Simulation summary

## Cs2NaCrF6 [Fm-3m, no. 225]
DFT-PBEsol results
volume of the unit cell: 646.1 Å³
number of atoms in the cell: 40